DFT results

Compound, Symmetry, System, Functional, Result, measured
Fr4 Pt1 S1, P4/mmm, -, r2SCAN shifted to the HSE06 gap+SOC, computed onset above band gap 0.46 eV; onset of direct absorption at 10 per μm 2.76 eV; direct absorption at 589 nm 1.7 per μm; efficiency of an ideal solar cell 0.5 μm thick by direct absorption 18.5 %, -
Al2 Au1 Cu1 Te4, I-4, -, r2SCAN+rVV10 shifted to the HSE06 gap, computed onset above band gap 0.09 eV; onset of direct absorption at 10 per μm 2.66 eV; direct absorption at 589 nm 2.8 per μm; efficiency of an ideal solar cell 0.5 μm thick by direct absorption 23.8 %, -
aluminum oxide, Cm, -, DFT-r2SCAN, "electronic permittivity 2.85; lowest optical vibration at Γ 48 cm⁻¹; highest vibration at Γ, with the longitudinal shift 994 cm⁻¹", "Al2O3 (R-3c): electronic permittivity = 3.1 (single crystal, 300 K)"
cesium tetrabromomercurate, Pnma, -, r2SCAN+rVV10, mean electron mass 0.58 electron masses, -
Ge1 Si3 Sn6, R3m, at 4.5 GPa, r2SCAN+SOC, volume 27.1 Å³ per atom, -
Ca2Pd5Zn2Bi, P4/mbm, -, DFT-r2SCAN, mean Bader charge (Ca) 1.40 e; mean Bader charge (Pd) -0.65 e; mean Bader charge (Zn) 0.18 e; mean Bader charge (Bi) 0.07 e, -
C6H14ClGdN10O7, P-1, -, r2SCAN+rVV10, Curie Weiss temperature -0.33 K, -
S3 Sn2 Te1, C2/m, "Al on the Sn site (Al_Sn), lattice site 4i, frac. coords [0.25, 0, 0.5]", r2SCAN+rVV10 with HSE06 band edges, zero phonon line (electron capture at charge 0) 0.66 eV; relaxation energy (electron capture at charge 0) 0.28 eV; mean phonon energy (electron capture at charge 0) 24 meV; lower bound on the Huang Rhys factor (electron capture at charge 0) 12.0; classical barrier to nonradiative capture (electron capture at charge 0) 0.12 eV; emission peak if radiative (electron capture at charge 0) 0.38 eV, -